Calculations on CsCdSb (space group P6₃/mmc) with PBEsol+D3(BJ) (remark: doubtful: the gap is so narrow that the bands may be inverted) yield a hole mass (harmonic mean over directions) of 0.050 m_e.